DFT results

Compound & Symmetry & Theory & Remark & Total magnetic moment [μB per formula unit] \\
\hline
K6YZr4Se10 & R3m & r2SCAN+rVV10 & the magnetic order is undecided & 0.82 \\
neptunium bismuthide (NpBi) & Fm3̄m, #225 & DFT-HSE06 & - & 3.97 \\